Calculated properties

When magnesium manganese titanium oxide (Mg2MnTi3O8) [No. 198] is calculated with r2SCAN, the cell volume V is 613.8 Å³, the number of atoms in the cell is 56 and the volume per atom is 10.96 Å³.
When yttrium scandium sulfide (YScS3) [No. 63] is calculated with optPBE-vdW, the cell volume V is 418.7 Å³ and the number of formula units Z is 4.
We ran PET-OMat-S (machine-learned potential) on mercury zinc sulfide (HgZn4S5) [No. 160] and found that its unit-cell volume (hexagonal axes) is 643.1 Å³, its number of formula units Z is 3 and its volume per atom is 21.44 Å³.
When rhombohedral LaAlO3 [R-3c] is calculated with MACE-MPA-0 (machine-learned potential), the cell volume V (hexagonal axes) is 335.2 Å³, the number of atoms in the cell is 30 and the volume per atom is 11.18 Å³.
When strontium zirconium tin oxide (Sr2ZrSnO6) [No. 12] is calculated with PBEsol, the unit cell volume (20 atoms) is 269.3 Å³.
When calcium palladium silicide (CaPdSi3) [No. 107] is calculated with PBEsol, the volume of the conventional unit cell is 173.3 Å³ and the number of formula units Z is 2.
We ran HSE06 on BaCuO4 [P-1] and found that its unit cell volume (Z = 2) is 173.4 Å³.
We ran PBEsol on GaAl2N3 [Imm2] and found that its unit cell volume is 129.3 Å³ and its number of atoms in the cell is 12.
We ran r2SCAN on thallium aluminum telluride (TlAlTe2) [No. 140] and found that its volume of the conventional unit cell (16 atoms) is 512.6 Å³.
We ran r2SCAN on trimagnesium dinitride [No. 164] and found that its volume of the conventional unit cell (5 atoms) is 57.18 Å³.
We ran r2SCAN on intermetallic Ru3CuAl4 [No. 10] and found that its conventional cell volume (Z = 1) is 107.2 Å³ and its volume per atom is 13.40 Å³.
When Na2BaNCl [P4/mmm] is calculated with PBEsol, the cell volume is 119.5 Å³ and the number of atoms in the cell is 5.
We ran HSE06 on potassium lithium cobalt hydride (K2LiCoH6) [No. 225] and found that its volume of the conventional unit cell is 447.2 Å³ and its number of formula units Z is 4.
We ran PET-OMat-S (machine-learned potential) on intermetallic ZrTi2Ta6 [No. 12] and found that its cell volume is 333.0 Å³, its number of atoms in the cell is 18 and its volume per atom is 18.50 Å³.
We ran PBEsol on magnesium gold tin sulfide (MgAu2SnS4) [No. 111] and found that its cell volume V is 183.7 Å³ and its number of atoms in the cell is 8.
When zirconium titanium oxide (ZrTi3O8) [No. 21] is calculated with PBE, the volume of the conventional unit cell (24 atoms) is 297.3 Å³.
When Ga6O3N4 [No. 44] is calculated with r2SCAN, the unit cell volume is 325.0 Å³ and the number of formula units Z is 2.
When TiSiO4 [P2/c] is calculated with r2SCAN+rVV10, the unit cell volume is 106.2 Å³ and the number of formula units Z is 2.
When barium lanthanum sulfide (BaLa2S4) [No. 122] is calculated with r2SCAN, the volume of the unit cell is 720.7 Å³ and the number of formula units Z is 4.
When uranium trialuminide [No. 221] is calculated with vdW-DF-cx, the unit-cell volume (4 atoms) is 76.52 Å³ and the volume per atom is 19.13 Å³.
When cubic disilver oxide [No. 224] is calculated with MACE-MPA-0 (machine-learned potential), the unit cell volume (6 atoms) is 112.9 Å³.
When intermetallic Ti6MnCo [No. 69] is calculated with r2SCAN, the unit-cell volume (Z = 4) is 480.9 Å³.
When Ge3As4 [No. 215] is calculated with PBE+D3(BJ), the volume of the conventional unit cell is 160.5 Å³ and the number of atoms in the cell is 7.
We ran PET-OMat-S (machine-learned potential) on La3Ga6SiGe5 [No. 146] and found that its volume of the unit cell (hexagonal axes) is 1041 Å³, its number of formula units Z is 3 and its volume per atom is 23.14 Å³.